Pd (111) on polar orthorhombic hafnia-structured HfO2 (100); r2SCAN+rVV10 (remark: this method failed a lab check: a work of adhesion's change between two substrates); interface separation energy 1.42 J/m2; effective work of adhesion min(W_sep, 2γ_metal) 1.42 J/m2; Young contact angle θY 104 deg
cubic BP (111)B grown on hexagonal InN (11-20); r2SCAN+rVV10; work of separation per unit area 2.22 J/m2; minimum distance across the interface d_min 1.34 Å; interface dipole 0.26 eV
Cu3Au(111) on TiSi2(001) (C49 structure); r2SCAN+rVV10; interface separation energy 2.84 J/m2; effective work of adhesion min(W_sep, 2γ_metal) 2.84 J/m2; Young contact angle θY 42 deg; interfacial distance 1.96 Å
rock-salt LiF (100) grown on tetragonal MgF2 (110); r2SCAN+rVV10; work of separation per unit area 0.627 J/m2; minimum distance across the interface d_min 1.85 Å; interface dipole -2.23 eV
tetragonal CdSnAs2 (100) grown on cubic CuI (100), fit 2; r2SCAN+rVV10; work of separation per unit interface area 0.83 J/m2; closest atomic contact across the interface 2.31 Å; interface dipole -0.58 eV
P42/mnm IrO2(100) on Fm-3m ZrN(100), fit 2; r2SCAN+rVV10; work of separation per unit area 3.83 J/m2; minimum distance across the interface d_min 1.98 Å; contact potential 4.07 eV
Mo (110) on YAlO3 (001); r2SCAN+rVV10 (remark: this method failed a lab check: a work of adhesion's change between two substrates); interface separation energy 1.94 J/m2; effective work of adhesion min(W_sep, 2γ_metal) 1.94 J/m2; Young contact angle θY 115 deg
α-Ta (110) grown on tetragonal Tb2O2Te (101); r2SCAN+rVV10 (remark: this method failed a lab check: work of separation); work of separation per unit area 1.35 J/m2
fcc Cu (111) grown on hexagonal Mg (0001); r2SCAN+rVV10; work of separation per unit area 2.38 J/m2; minimum distance across the interface d_min 2.48 Å; contact potential 1.11 eV
rhombohedral Sb (0001) grown on cubic CdSe (111)A; r2SCAN+rVV10 (remark: this method failed a lab check: work of separation); work of separation per unit area 0.430 J/m2
orthorhombic AlGaN2 (100) [wurtzite (11-20)] grown on tetragonal ZrO2 (100); r2SCAN+rVV10; work of separation per unit area 1.86 J/m2; minimum distance across the interface d_min 1.78 Å; interface dipole 1.52 eV
B1 KI (100) grown on cubic Si (100); r2SCAN+rVV10; work of separation per unit area 0.27 J/m2; minimum distance across the interface d_min 2.66 Å; interface dipole -1.09 eV
Fm-3m Mg2Sn(111) on P4/nmm LaCuOS(101); r2SCAN+rVV10; work of separation per unit area 0.94 J/m2; minimum distance across the interface d_min 2.03 Å; interface dipole -0.06 eV
Im-3m V(100) on Pa-3 PdSb2(100); r2SCAN+rVV10; work of separation per unit area 2.86 J/m2; minimum distance across the interface d_min 2.63 Å; contact potential -0.589 eV
hexagonal BaAgSb (10-12) grown on rhombohedral RbTmS2 (10-11); r2SCAN+rVV10; work of separation per unit area 0.449 J/m2; minimum distance across the interface d_min 2.56 Å; interface dipole 1.60 eV
benitoite-type BaTiSi3O9 (0001) grown on rhombohedral MoS2 (0001); r2SCAN+rVV10; work of separation per unit area 0.33 J/m2; minimum distance across the interface d_min 3.05 Å; interface dipole 0.17 eV